MgHfO₃ (R3̄) | PBEsol (remark: doubtful) | lattice thermal conductivity along the c axis at 300 K: 8.451 W/(m K)
Hg₅SSe₄ (R3m) | PBEsol (remark: doubtful) | lattice thermal conductivity along the c axis at 300 K: 0.790 W/(m K)